* Cd1 Hg4 Se4 Te1 in Imm2: DFT-r2SCAN unit cell volume 614.2 Å³, number of formula units Z 2
* In1 Lu1 Pd1 in P-62m: DFT-r2SCAN unit cell volume (9 atoms) 186.5 Å³
* Hf1 O8 Si2 Sn1 in Imm2: DFT-PBEsol unit cell volume (Z = 2) 242.1 Å³
* Ba3 O8 S1 Sc2 Zr1 in C2/m: DFT-PBEsol unit cell volume 460.0 Å³, number of atoms in the cell 30
* Pb2MoO5 in C2/m: DFT-r2SCAN unit cell volume (32 atoms) 559.7 Å³, volume per atom 17.49 Å³
* Nb7 Pt1 in I4/mmm: MS1 unit cell volume (Z = 2) 277.3 Å³, volume per atom 17.33 Å³
* SmAlO₃ perovskite: DFT (LDA) unit cell volume 201.8 Å³, number of formula units Z 4
* Co3 Hf1 Sc2 in P4/mmm: HSEsol unit cell volume (Z = 1) 94.07 Å³, volume per atom 15.68 Å³
* Cl6 Np2 Rb1 in P-1: r2SCAN+rVV10 unit cell volume 276.3 Å³, number of formula units Z 1, volume per atom 30.70 Å³
* Mo1 N2 Ta1 in P-6m2: PET-OMAD-S (machine-learned potential) unit cell volume (Z = 2) 81.66 Å³
* Rh9 Sr1 Y2 in R-3m: DFT-r2SCAN unit cell volume (hexagonal axes, Z = 3) 626.8 Å³
* Cu1 Hf1 Pd2 in I4/mmm: DFT-r2SCAN unit cell volume 121.7 Å³, number of formula units Z 2